First-principles data

compound & space group & theory & vibrational free energy (50 K) [meV/atom] & vibrational free energy (100 K) [meV/atom] & vibrational free energy (200 K) [meV/atom] & vibrational free energy (298 K) [meV/atom] & vibrational free energy (600 K) [meV/atom] & vibrational free energy (1000 K) [meV/atom] \\
\hline
InAl3(BO3)4 & R32, #155 & r2SCAN & 110 & 109 & 105 & 96 & 40 & -84 \\
lithium calcium bromide (Li2CaBr4) & C2/m, #12 & r2SCAN+rVV10 & 28 & 22 & -3 & -38 & -189 & -449 \\
magnesium titanium oxide (MgTi2O5) & Cmc2_1, #36 & r2SCAN & 74 & 73 & 67 & 53 & -22 & -176 \\
CaCrO(AsO4) & C2/c, #15 & r2SCAN+U & 74 & 73 & 65 & 50 & -30 & -190 \\
CuMnHfS4 & Imma & r2SCAN & 37 & 33 & 17 & -10 & -135 & -359 \\
TiO(IO3)2 & Cmc2_1, #36 & r2SCAN+rVV10 & 67 & 65 & 54 & 36 & -55 & -231 \\
bismuth magnesium telluride (Bi4MgTe7) & P-3m1, #164 & r2SCAN+rVV10 & 15 & 6 & -27 & -71 & -253 & -554 \\
bismuth manganese sulfide (Bi2MnS4) & Fd-3m, #227 & r2SCAN+rVV10 & 29 & 23 & 1 & -32 & -177 & -429 \\
zinc aluminum selenide (ZnAl2Se4) & Fd-3m, #227 & r2SCAN & 34 & 31 & 14 & -13 & -140 & -366 \\
Sr2Ti2As2OF2 & I4/mmm, #139 & r2SCAN & 40 & 37 & 22 & -3 & -122 & -338 \\
Co3Pt5 intermetallic & Cmmm, #65 & r2SCAN & 26 & 22 & 1 & -31 & -174 & -423 \\
calcium scandium gallium sulfide (CaScGaS4) & Imma, #74 & r2SCAN & 40 & 38 & 24 & 0.0 & -115 & -325 \\